crystal	space group	method	remark	result
monoclinic CsHSO4	-	DFT-r2SCAN	-	V$_{zz}$(Cs) 3.52 ×10²¹ V/m²; EFG asymmetry parameter η at the Cs site 0.54; abs(C$_{Q}$) for Cs 0.292 MHz; highest NQR transition frequency for Cs 0.061 MHz; V$_{zz}$(H) 2.46 ×10²¹ V/m²; EFG asymmetry parameter η at the H site 0.16
ordered SiTe$_{0.5}$S$_{1.5}$	#5	HSE06+BSE	-	binding energy of the first direct exciton 0.353 eV; refractive index at λ = 589 nm from the Bethe–Salpeter equation 2.649
BiTi$_{8}$O$_{7}$(010)/RuP$_{2}$(010) stack	-	r2SCAN+rVV10	this method failed a lab check: work of separation	work of interfacial separation 1.80 J m-2
Ni$_{2}$InSe$_{2}$S	#9	DFT-HSE06	-	computed smallest valence-to-conduction band separation at the same k-point 0.70 eV